DFT results

## cubic HfO2 (space group #225)
r²SCAN results
unit cell volume: 129.4 Å³
number of atoms in the cell: 12

## InGa5Al2P2As6 (space group Fmm2)
PET-OMat-S (machine-learned potential) results
unit-cell volume: 1514 Å³
number of formula units Z: 4

## Zr7Pd16TlGa8 (space group #225)
r²SCAN results
cell volume V (128 atoms): 2118 Å³
volume per atom: 16.55 Å³

## Ba4InGa5Si2 (space group Imm2)
HSE results
cell volume V: 696.5 Å³
number of formula units Z: 2

## InGaAlAs3 (space group Cm)
SevenNet-0 (machine-learned potential) results
unit cell volume: 306.3 Å³
number of atoms in the cell: 12
volume per atom: 25.53 Å³

## ThZr2Pd (space group #63)
r²SCAN results
cell volume: 376.3 Å³
number of atoms in the cell: 16

## Rb3InSb2 (space group Ibam)
r²SCAN results
unit cell volume (Z = 4): 1056 Å³

## alpha-quartz SiO2 (space group P3121)
GGA-PBE results
unit-cell volume (Z = 3): 120.9 Å³

## Y3Sc2AlN6 (space group #12)
HSE results
conventional cell volume: 300.6 Å³
number of formula units Z: 2

## NbW2Mo3 (space group Cmmm)
r²SCAN results
unit cell volume: 192.7 Å³
number of atoms in the cell: 12
volume per atom: 16.06 Å³

## RbBePO4 (space group #173)
r2SCAN+rVV10 results
cell volume: 180.2 Å³
number of atoms in the cell: 14

## Cu2ZnSiTe4 (space group Ama2)
PET-MAD-S 1.6 (machine-learned potential) results
unit-cell volume (32 atoms): 853.0 Å³